Computed values

r2SCAN gives C on B's site next to C on B's site in h-BN in P63/mmc a pairing energy for (C<sub>B</sub>-C<sub>B</sub>)<sup>2+</sup> formed from C<sub>B</sub><sup>+</sup> + C<sub>B</sub><sup>+</sup> (positive = bound) of -1.44 eV, a pairing energy for (C<sub>B</sub>-C<sub>B</sub>)<sup>+</sup> formed from C<sub>B</sub><sup>0</sup> + C<sub>B</sub><sup>+</sup> (positive = bound) of 0.12 eV, a pairing energy for (C<sub>B</sub>-C<sub>B</sub>)<sup>0</sup> formed from C<sub>B</sub><sup>0</sup> + C<sub>B</sub><sup>0</sup> (positive = bound) of -0.07 eV and a pairing energy for (C<sub>B</sub>-C<sub>B</sub>)<sup>-</sup> formed from C<sub>B</sub><sup>-</sup> + C<sub>B</sub><sup>0</sup> (positive = bound) of 0.05 eV.